BaCd$_2$As$_2$ (I4/mmm) by r²SCAN => highest vibration at Γ, without the longitudinal shift 169 cm⁻¹, lowest optical vibration 49 cm⁻¹, frequency of Ba in step with its own copies 50 cm⁻¹